KNiGa2(PO4)3·2H2O in C2/c, monoclinic
functional: r2SCAN+U
vib. entropy (50 K): 32 J/(mol K)
vib. entropy (100 K): 110 J/(mol K)
vib. entropy (200 K): 265 J/(mol K)
vib. entropy (298 K): 400 J/(mol K)
vib. entropy (600 K): 712 J/(mol K)
vib. entropy (1000 K): 985 J/(mol K)

Ni5SnO4(BO3)2 in Pnma
functional: r2SCAN+U
vib. entropy (50 K): 9 J/(mol K)
vib. entropy (100 K): 54 J/(mol K)
vib. entropy (200 K): 175 J/(mol K)
vib. entropy (298 K): 284 J/(mol K)
vib. entropy (600 K): 535 J/(mol K)
vib. entropy (1000 K): 747 J/(mol K)

TiOF2 in C2221
functional: r2SCAN+rVV10
vib. entropy (50 K): 4.4 J/(mol K)
vib. entropy (100 K): 17.6 J/(mol K)
vib. entropy (200 K): 50.0 J/(mol K)
vib. entropy (298 K): 78.0 J/(mol K)
vib. entropy (600 K): 138.4 J/(mol K)
vib. entropy (1000 K): 186.8 J/(mol K)

triclinic VCl$_{3}$ in P-1, #2
functional: r2SCAN+U+rVV10
vib. entropy (50 K): 12.0 J/(mol K)
vib. entropy (100 K): 37.6 J/(mol K)
vib. entropy (200 K): 84.8 J/(mol K)
vib. entropy (298 K): 119.2 J/(mol K)
vib. entropy (600 K): 185.6 J/(mol K)
vib. entropy (1000 K): 235.6 J/(mol K)
measured: VCl3 (R-3): standard entropy = 31.3 cal/(mol K) (298 K)

trigonal BiSb$_{2}$Te$_{3}$ in P-3m1, #164
functional: r2SCAN+rVV10
vib. entropy (50 K): 61.2 J/(mol K)
vib. entropy (100 K): 139.2 J/(mol K)
vib. entropy (200 K): 234.6 J/(mol K)
vib. entropy (298 K): 292.8 J/(mol K)
vib. entropy (600 K): 396.6 J/(mol K)
vib. entropy (1000 K): 472.8 J/(mol K)

CaNiSi2 in Cmcm
functional: DFT-r2SCAN
vib. entropy (50 K): 4.8 J/(mol K)
vib. entropy (100 K): 24.0 J/(mol K)
vib. entropy (200 K): 67.6 J/(mol K)
vib. entropy (298 K): 101.2 J/(mol K)
vib. entropy (600 K): 166.8 J/(mol K)
vib. entropy (1000 K): 216.8 J/(mol K)

cubic Er$_{3}$Cu$_{3}$Sb$_{4}$ in I-43d, #220
functional: DFT-r2SCAN
vib. entropy (50 K): 53 J/(mol K)
vib. entropy (100 K): 156 J/(mol K)
vib. entropy (200 K): 304 J/(mol K)
vib. entropy (298 K): 399 J/(mol K)
vib. entropy (600 K): 570 J/(mol K)
vib. entropy (1000 K): 697 J/(mol K)

In6TeO12 in R-3
functional: DFT-r2SCAN
vib. entropy (50 K): 27 J/(mol K)
vib. entropy (100 K): 101 J/(mol K)
vib. entropy (200 K): 255 J/(mol K)
vib. entropy (298 K): 388 J/(mol K)
vib. entropy (600 K): 674 J/(mol K)
vib. entropy (1000 K): 906 J/(mol K)